Calculated properties

Calculations on Mn4Ni2Pt2B in P4/mmm with r2SCAN yield an energy by which the lowest altermagnetic ordering is favored over its best non-AM competitor of -52.9 meV per magnetic atom.